DFT results

Within r2SCAN, the cerium tungsten oxide Ce2W9O27 (space group No. 47) (remark: the magnetic order is undecided) is found to have a largest atom-resolved magnetic moment of 0.91 μ_B, a magnetic polarization J of 0.00 T, a magnitude of the spin polarization at the Fermi level of 0.0 % and a FM stabilisation energy against the most favourable competing order of -0.7 meV per magnetic atom.
ordered W0.5Mo0.5F3 (space group No. 148) was studied in r²SCAN+U, where its volumetric mass density equals 5.75 g cm⁻³ and its energy above the convex hull of competing phases equals -18 meV per atom.